Calculations on Al₂SrTe₄ (space group I4/m, no. 87) with r2SCAN+rVV10 shifted to the HSE06 gap yield a refractive index perpendicular to the c axis at 589 nm of 2.72 and a real part of the refractive index for E ∥ c at 589 nm of 2.96.

Calculations on Ge on S's site in GeS2 (space group I-42d) (in the growth that favours it most) with r2SCAN with HSE06 band edges yield a defect formation energy E^f for a mid-gap Fermi level of 1.38 eV.

With DFT (PBEsol), we obtain for Cu2SiSe3 (space group Cmc21) a hole eff. mass (directional harmonic avg.) of 0.601 m_0 and a 50th-percentile optical transition energy of 3.459 eV.

Calculations on Ga₂CuZr₆ (space group P6̄2m, no. 189) with DFT (r2SCAN) yield an absolute value of eQV_zz/h at the gallium nucleus of 39.3 MHz and a highest zero-field quadrupole resonance frequency of the Ga nuclei of 19.7 MHz.

Calculations on Zr₄N₃ (space group Cmmm, no. 65) (biaxially strained by +1.2% in the (001) plane) with DFT (PBEsol) yield a V/N of 13.7 Å3/atom.

With DFT (r2SCAN), we obtain for Mo-Cu-Zr glass (23 at.% Cu and 19 at.% Zr, balance Mo) (remark: a learned potential made the glass; this method failed its lab check) a total thermal conductivity λ at T = 600 K of 12.1 W m-1 K-1.

With DFT (r2SCAN), we obtain for Al₂Pd₅Ta (space group I4/mmm, no. 139) an EFG tensor eigenvalue Vzz for Al of -0.64 ×10²¹ V/m², a ηQ(Al) of 0.00, an absolute value of eQV_zz/h at the aluminum nucleus of 2.29 MHz and a highest zero-field quadrupole resonance frequency of the Al nuclei of 0.686 MHz.

Calculations on ordered Sn₀.₅Ge₀.₅O₂ (space group P4̄2₁m, no. 113) with DFT (r2SCAN) yield a net magnetic moment μ of 0.00 μB/atom.

Calculations on InNiAgF₆ (space group P3̄1c, no. 163) with r2SCAN+U yield an effective mass of electrons in the (001) plane of 0.51 m_0 and an electron effective mass along [001] of 0.56 m_0.

With DFT (r2SCAN), we obtain for Ba8SrCa2 (space group C2/m) a volume dependence of the magnetic moment, ∂ln m/∂ln V of 0.00 and a bulk modulus under hydrostatic loading of 9.6 GPa.

Calculations on ErBi2O4Br (space group P4/mmm) with r2SCAN shifted to the HSE06 gap yield a refractive index perpendicular to the c axis at 589 nm of 2.39 and a real part of the refractive index for E ∥ c at 589 nm of 2.31.

With DFT (r2SCAN), we obtain for BaCuZn (space group C2/m) a formation energy of -0.10 eV atom⁻¹.

With DFT (r2SCAN), we obtain for Zn₅Co₁₀Mo₂Ta₂Sc (space group I4/mmm, no. 139) a B0 of 174 GPa.

Calculations on Ag₃AsSe₄ (space group P4̄3m, no. 215) (biaxially strained by -2.4% in the (111) plane) with DFT (r2SCAN) yield a lowest zone-center optical phonon frequency (negative if imaginary) of -27.67 cm-1.

Calculations on a self-trapped electron polaron in ordered Ba₀.₅Sr₀.₅CuSeF (space group P4mm, no. 99) with DFT (r2SCAN) (remark: no self-trapped carrier was found) yield an energy gain of the trapped state over the delocalized state of 0.00 eV.

With DFT (r2SCAN), we obtain for ordered Mg₀.₅Zn₀.₅Pt (space group P4/mmm, no. 123) a V/N of 14.7 Å3/atom.

Calculations on a complex of Li incorporated on the Zn sublattice and an interstitial Li atom in ZnO with hybrid DFT (HSE06) (remark: Li_Zn probably holds its hole too weakly here) yield a pair binding energy (EF at midgap, positive if bound) of 0.86 eV and a pair binding energy (EF at the CBM, positive if bound) of 0.86 eV.

With r2SCAN+U+rVV10, we obtain for MnHCO₃ (space group P2₁/c, no. 14) a formation energy of -1.52 eV atom⁻¹.

With r2SCAN+rVV10 shifted to the HSE06 gap, we obtain for TbNdK₂Se₄ (space group P2/m, no. 10) a n∞ of 2.30, a high-frequency relative permittivity of 5.27, an optical constant n at 589 nm of 2.45, a double refraction at long wavelengths of 0.137, a double refraction for 589 nm light of 0.192 and an energy at which direct absorption first reaches 1 per micrometre of 3.26 eV.

Calculations on S incorporated on the O sublattice in m-ZrO₂ (Wyckoff position 4e at (0.43, 0.17, 0.66)) with r2SCAN with HSE06 band edges (remark: further charges may be stable) yield a charge-state transition level (2+/4+) referenced to the VBM of 1.50 eV, a charge-state transition level (2+/4+) under the CBM of 3.70 eV, a charge-state transition level (0/2+) referenced to the VBM of 1.98 eV, a charge-state transition level (0/2+) under the CBM of 3.22 eV, a charge-state transition level (2−/0) referenced to the VBM of 5.13 eV and a charge-state transition level (2−/0) under the CBM of 0.07 eV.

With hybrid DFT (HSE06), we obtain for a complex of P incorporated on the Si sublattice and a Si monovacancy in zircon-type HfSiO₄ (remark: P_Si–v_Si(-3) may not be converged; P_Si–v_Si can rearrange into a lower defect; v_Si(-4) may not be converged; v_Si can rearrange into a lower defect) a pair binding energy (EF at midgap, positive if bound) of 0.94 eV.

Calculations on WAg₂S₄ (space group P4̄2m, no. 111) with r2SCAN+rVV10 yield a nearest-neighbour W–S distance of 2.24 Å and a nearest-neighbour Ag–S distance of 2.51 Å.

With r2SCAN+rVV10, we obtain for CsTlPaCl6 (space group P-31c) a formation energy of -2.08 eV atom⁻¹.

Calculations on SrEu(OH)2I2 (space group Cm) with r2SCAN shifted to the HSE06 gap yield a refractive index at 589 nm at 7° to the c axis of 1.83, a refractive index nb at 589 nm of 1.84 and a refractive index at 589 nm nearly parallel to a* of 1.86.

Calculations on Sn₂TeS₆ (space group P3̄1m, no. 162) with r2SCAN and r2SCAN+rVV10 yield an ε(0) of 32.6.

Calculations on C₁₅H₁₀O₂ (space group P1̄, no. 2) with r2SCAN+rVV10 yield a mean Bader atomic volume of carbon of 10.5 Å^3, a mean Bader atomic volume of hydrogen of 6.2 Å^3 and a mean Bader atomic volume of oxygen of 15.9 Å^3.

With DFT (r2SCAN), we obtain for Ru4CuGa5 (space group P4/mmm) a formation energy of -0.29 eV atom⁻¹.

With DFT (r2SCAN), we obtain for Ca2ScAg3 (space group P4/mmm) a room-temperature resistivity of 16.4 μΩ-cm.

With r2SCAN+U, we obtain for CdV₂O₉P₂ (space group Pnma, no. 62) a net magnetic moment μ of 0.29 μB/atom.

With DFT (r2SCAN), we obtain for CuMg₃Ca (space group Cmmm, no. 65) an ωp of 5.25 eV, a Fermi velocity vF (rms) of 7.32 ×10⁵ m/s, an interconnect figure of merit ρλ of 13.9 ×10⁻¹⁶ Ω m², a plasma frequency along the direction where it is lowest of 4.19 eV, a highest plasma frequency ωp in any direction of 5.87 eV and a ρ × λ (best axis) of 11.8 ×10⁻¹⁶ Ω m².

With r2SCAN+rVV10, we obtain for HgZnTe2 (space group Pna21) a C11 of 72.5 GPa, a C12 of 38.1 GPa, a C13 of 28.5 GPa, a C22 of 73.1 GPa, a C23 of 28.9 GPa and a C33 of 89.5 GPa.

Calculations on Bi8Se3 (space group R-3m) with r2SCAN+rVV10 yield a formation energy of -0.19 eV atom⁻¹.